{"formula": "Li1 Se1 Te1 Y1", "sg": "R3m", "xc": "r2SCAN", "volume [Å³ per atom]": 26}
{"formula": "Ag1 Ga2 La1 Zn1", "sg": "F222", "xc": "GAM", "volume [Å³ per atom]": 21}